With DFT (r2SCAN), we obtain for Sc$_4$SiC$_2$Bi (P-6m2, #187) an E_above_hull of 47 meV atom⁻¹, a cohesive energy per atom of 5.50 eV atom⁻¹, an electronic DOS g(E$_F$) of 0.30 per eV per atom, an unrenormalized Sommerfeld coefficient γ$_0$ of 5.76 mJ/(mol K²), a calculated density of 5.19 g/cm³ and a formation energy with SOC of -0.702 eV atom⁻¹.
With DFT (r2SCAN), we obtain for BaZn$_2$F$_7$ (P2$_1$/c, #14) an E_above_hull of 0.0 meV atom⁻¹, a cohesive energy per atom of 3.96 eV atom⁻¹, an electronic DOS g(E$_F$) of 0.43 per eV per atom, an unrenormalized Sommerfeld coefficient γ$_0$ of 10.2 mJ/(mol K²) and a calculated density of 5.07 g/cm³.
With DFT (r2SCAN), we obtain for NiRu$_5$Ga$_6$ (Immm, #71) an E_above_hull of 5 meV atom⁻¹, a cohesive energy per atom of 4.79 eV atom⁻¹, an electronic DOS g(E$_F$) of 0.49 per eV per atom, an unrenormalized Sommerfeld coefficient γ$_0$ of 13.8 mJ/(mol K²) and a calculated density of 10.24 g/cm³.
With DFT (r2SCAN), we obtain for CrNi2Rh3 (Cmmm) an E_above_hull of 71 meV atom⁻¹, a cohesive energy per atom of 4.88 eV atom⁻¹, an electronic DOS g(E$_F$) of 0.97 per eV per atom, an unrenormalized Sommerfeld coefficient γ$_0$ of 13.74 mJ/(mol K²) and a calculated density of 10.4 g/cm³.
With DFT (r2SCAN), we obtain for Y$_2$CuGe$_2$ (C2/m, #12) an E_above_hull of 47 meV atom⁻¹, a cohesive energy per atom of 4.78 eV atom⁻¹, an electronic DOS g(E$_F$) of 0.42 per eV per atom, an unrenormalized Sommerfeld coefficient γ$_0$ of 5.00 mJ/(mol K²) and a calculated density of 6.36 g/cm³.
Calculations on K$_3$NpV$_2$S$_6$ (C2/m, #12) with DFT (r2SCAN) yield an E_above_hull of 22 meV atom⁻¹, a cohesive energy per atom of 4.39 eV atom⁻¹, an electronic DOS g(E$_F$) of 0.57 per eV per atom, an unrenormalized Sommerfeld coefficient γ$_0$ of 16.2 mJ/(mol K²), a calculated density of 3.95 g/cm³ and a formation energy with SOC of -1.550 eV atom⁻¹.
With DFT (r2SCAN), we obtain for Ca$_5$YAu$_6$ (Immm, #71) an E_above_hull of 33 meV atom⁻¹, a cohesive energy per atom of 3.76 eV atom⁻¹, an electronic DOS g(E$_F$) of 0.60 per eV per atom, an unrenormalized Sommerfeld coefficient γ$_0$ of 16.9 mJ/(mol K²), a calculated density of 8.71 g/cm³ and a formation energy with SOC of -0.850 eV atom⁻¹.
Calculations on NbVCo$_2$ (P4/mmm, #123) with DFT (r2SCAN) yield an E_above_hull of 26 meV atom⁻¹, a cohesive energy per atom of 5.25 eV atom⁻¹, an electronic DOS g(E$_F$) of 0.46 per eV per atom, an unrenormalized Sommerfeld coefficient γ$_0$ of 4.36 mJ/(mol K²) and a calculated density of 8.14 g/cm³.
Calculations on CaPt$_3$Ge$_2$ (C2/m, #12) with DFT (r2SCAN) yield an E_above_hull of 0.0 meV atom⁻¹, a cohesive energy per atom of 5.28 eV atom⁻¹, an electronic DOS g(E$_F$) of 0.34 per eV per atom, an unrenormalized Sommerfeld coefficient γ$_0$ of 4.74 mJ/(mol K²), a calculated density of 11.99 g/cm³ and a formation energy with SOC of -0.770 eV atom⁻¹.
With r2SCAN+rVV10, we obtain for Tl$_4$PoO (P2$_1$/m, #11) an E_above_hull of 42 meV atom⁻¹, a cohesive energy per atom of 2.87 eV atom⁻¹, an electronic DOS g(E$_F$) of 0.019 per eV per atom, an unrenormalized Sommerfeld coefficient γ$_0$ of 0.24 mJ/(mol K²), a calculated density of 9.38 g/cm³ and a formation energy with SOC of -0.341 eV atom⁻¹.
Calculations on Y3CoGa3 (C2/m) with DFT (r2SCAN) yield an E_above_hull of 42 meV atom⁻¹, a cohesive energy per atom of 4.27 eV atom⁻¹, an electronic DOS g(E$_F$) of 0.59 per eV per atom, an unrenormalized Sommerfeld coefficient γ$_0$ of 9.66 mJ/(mol K²) and a calculated density of 5.88 g/cm³.
Calculations on Hf$_5$Ge$_4$ (P6$_3$/mcm, #193) with DFT (r2SCAN) yield an E_above_hull of 28 meV atom⁻¹, a cohesive energy per atom of 5.99 eV atom⁻¹, an electronic DOS g(E$_F$) of 0.36 per eV per atom, an unrenormalized Sommerfeld coefficient γ$_0$ of 7.56 mJ/(mol K²), a calculated density of 11.9 g/cm³ and a formation energy with SOC of -0.735 eV atom⁻¹.
With DFT (r2SCAN), we obtain for Sr$_4$RhAg (C2/c, #15) an E_above_hull of 16 meV atom⁻¹, a cohesive energy per atom of 2.79 eV atom⁻¹, an electronic DOS g(E$_F$) of 0.58 per eV per atom, an unrenormalized Sommerfeld coefficient γ$_0$ of 8.22 mJ/(mol K²) and a calculated density of 4.38 g/cm³.
Calculations on K$_3$Na$_2$F$_6$ (C2/m, #12) with DFT (r2SCAN) yield an E_above_hull of 91 meV atom⁻¹, a cohesive energy per atom of 3.51 eV atom⁻¹, an electronic DOS g(E$_F$) of 0.58 per eV per atom, an unrenormalized Sommerfeld coefficient γ$_0$ of 15.1 mJ/(mol K²) and a calculated density of 2.43 g/cm³.
With r2SCAN+rVV10, we obtain for LaPtBi$_2$ (P4/nmm, #129) an E_above_hull of 78 meV atom⁻¹, a cohesive energy per atom of 4.65 eV atom⁻¹, an electronic DOS g(E$_F$) of 0.71 per eV per atom, an unrenormalized Sommerfeld coefficient γ$_0$ of 6.68 mJ/(mol K²), a calculated density of 11.5 g/cm³ and a formation energy with SOC of -0.745 eV atom⁻¹.
With DFT (r2SCAN), we obtain for MgPtAu$_6$ (I4/mmm, #139) an E_above_hull of 18 meV atom⁻¹, a cohesive energy per atom of 3.73 eV atom⁻¹, an electronic DOS g(E$_F$) of 0.29 per eV per atom, an unrenormalized Sommerfeld coefficient γ$_0$ of 5.52 mJ/(mol K²), a calculated density of 17.03 g/cm³ and a formation energy with SOC of -0.239 eV atom⁻¹.
With DFT (r2SCAN), we obtain for La$_3$Co$_2$Si$_3$ (P2$_1$/m, #11) an E_above_hull of 106 meV atom⁻¹, a cohesive energy per atom of 4.98 eV atom⁻¹, an electronic DOS g(E$_F$) of 0.46 per eV per atom, an unrenormalized Sommerfeld coefficient γ$_0$ of 8.72 mJ/(mol K²) and a calculated density of 6.01 g/cm³.
Calculations on BaPd$_2$Si (Pmmn, #59) with DFT (r2SCAN) yield an E_above_hull of 8 meV atom⁻¹, a cohesive energy per atom of 4.47 eV atom⁻¹, an electronic DOS g(E$_F$) of 0.37 per eV per atom, an unrenormalized Sommerfeld coefficient γ$_0$ of 3.44 mJ/(mol K²) and a calculated density of 6.86 g/cm³.
With DFT (r2SCAN), we obtain for LaZn$_9$In$_2$ (R-3m, #166) an E_above_hull of 120 meV atom⁻¹, a cohesive energy per atom of 1.97 eV atom⁻¹, an electronic DOS g(E$_F$) of 0.31 per eV per atom, an unrenormalized Sommerfeld coefficient γ$_0$ of 8.8 mJ/(mol K²) and a calculated density of 7.48 g/cm³.
With DFT (r2SCAN), we obtain for Nb14MoPt (P4/mmm) an E_above_hull of 0.0 meV atom⁻¹, a cohesive energy per atom of 6.48 eV atom⁻¹, an electronic DOS g(E$_F$) of 0.87 per eV per atom, an unrenormalized Sommerfeld coefficient γ$_0$ of 32.8 mJ/(mol K²), a calculated density of 9.41 g/cm³ and a formation energy with SOC of -0.146 eV atom⁻¹.
With DFT (r2SCAN), we obtain for Mn$_2$PtSb$_6$ (P-31m, #162) an E_above_hull of 137 meV atom⁻¹, a cohesive energy per atom of 3.19 eV atom⁻¹, an electronic DOS g(E$_F$) of 0.33 per eV per atom, an unrenormalized Sommerfeld coefficient γ$_0$ of 6.93 mJ/(mol K²), a calculated density of 7.92 g/cm³ and a formation energy with SOC of -0.138 eV atom⁻¹.
With r2SCAN+rVV10, we obtain for BaIn$_6$Bi$_4$ (P-6m2, #187) an E_above_hull of 107 meV atom⁻¹, a cohesive energy per atom of 2.73 eV atom⁻¹, an electronic DOS g(E$_F$) of 0.33 per eV per atom, an unrenormalized Sommerfeld coefficient γ$_0$ of 8.5 mJ/(mol K²), a calculated density of 7.78 g/cm³ and a formation energy with SOC of -0.151 eV atom⁻¹.
Calculations on Cu$_6$AuZn$_2$ (C2/m, #12) with DFT (r2SCAN) yield an E_above_hull of 11 meV atom⁻¹, a cohesive energy per atom of 3.38 eV atom⁻¹, an electronic DOS g(E$_F$) of 0.27 per eV per atom, an unrenormalized Sommerfeld coefficient γ$_0$ of 5.67 mJ/(mol K²), a calculated density of 10.37 g/cm³ and a formation energy with SOC of -0.083 eV atom⁻¹.
With DFT (r2SCAN), we obtain for Au4Sb (Imma) an E_above_hull of 136 meV atom⁻¹, a cohesive energy per atom of 3.13 eV atom⁻¹, an electronic DOS g(E$_F$) of 0.30 per eV per atom, an unrenormalized Sommerfeld coefficient γ$_0$ of 3.55 mJ/(mol K²), a calculated density of 15.57 g/cm³ and a formation energy with SOC of 0.132 eV atom⁻¹.
Calculations on MgTiAu$_2$ (Fm-3m, #225) with DFT (r2SCAN) yield an E_above_hull of 42 meV atom⁻¹, a cohesive energy per atom of 3.81 eV atom⁻¹, an electronic DOS g(E$_F$) of 0.62 per eV per atom, an unrenormalized Sommerfeld coefficient γ$_0$ of 5.88 mJ/(mol K²), a calculated density of 11.3 g/cm³ and a formation energy with SOC of -0.530 eV atom⁻¹.
Calculations on A15 Mo$_3$Al (Pm-3n, #223) with DFT (r2SCAN) yield an E_above_hull of 0.0 meV atom⁻¹, a cohesive energy per atom of 5.38 eV atom⁻¹, an electronic DOS g(E$_F$) of 0.43 per eV per atom, an unrenormalized Sommerfeld coefficient γ$_0$ of 4.08 mJ/(mol K²) and a calculated density of 8.64 g/cm³. When it is measured, the density is 8.619 g/cm³ (X-ray).
Calculations on MgFe$_2$RuC (P4/mmm, #123) with DFT (r2SCAN) yield an E_above_hull of 116 meV atom⁻¹, a cohesive energy per atom of 4.92 eV atom⁻¹, an electronic DOS g(E$_F$) of 0.32 per eV per atom, an unrenormalized Sommerfeld coefficient γ$_0$ of 3.70 mJ/(mol K²) and a calculated density of 6.75 g/cm³.
Calculations on MgPd5Zn4 (P4/mmm) with DFT (r2SCAN) yield an E_above_hull of 7 meV atom⁻¹, a cohesive energy per atom of 3.43 eV atom⁻¹, an electronic DOS g(E$_F$) of 0.23 per eV per atom, an unrenormalized Sommerfeld coefficient γ$_0$ of 5.3 mJ/(mol K²) and a calculated density of 9.52 g/cm³.
With DFT (r2SCAN), we obtain for Sc$_2$TiCo$_3$ (Cmmm, #65) an E_above_hull of 7 meV atom⁻¹, a cohesive energy per atom of 4.83 eV atom⁻¹, an electronic DOS g(E$_F$) of 0.34 per eV per atom, an unrenormalized Sommerfeld coefficient γ$_0$ of 4.86 mJ/(mol K²) and a calculated density of 5.92 g/cm³.
With DFT (r2SCAN), we obtain for TiFe$_6$Ga$_6$ (Immm, #71) an E_above_hull of 0.0 meV atom⁻¹, a cohesive energy per atom of 4.04 eV atom⁻¹, an electronic DOS g(E$_F$) of 0.42 per eV per atom, an unrenormalized Sommerfeld coefficient γ$_0$ of 13.0 mJ/(mol K²) and a calculated density of 7.48 g/cm³.
Calculations on La$_4$ZnIn$_3$ (P4/mmm, #123) with DFT (r2SCAN) yield an E_above_hull of 18 meV atom⁻¹, a cohesive energy per atom of 3.61 eV atom⁻¹, an electronic DOS g(E$_F$) of 0.65 per eV per atom, an unrenormalized Sommerfeld coefficient γ$_0$ of 12.24 mJ/(mol K²) and a calculated density of 6.72 g/cm³.
Calculations on CaNi5In7 (Imm2) with DFT (r2SCAN) yield an E_above_hull of 109 meV atom⁻¹, a cohesive energy per atom of 3.44 eV atom⁻¹, an electronic DOS g(E$_F$) of 0.59 per eV per atom, an unrenormalized Sommerfeld coefficient γ$_0$ of 18.1 mJ/(mol K²) and a calculated density of 8.25 g/cm³.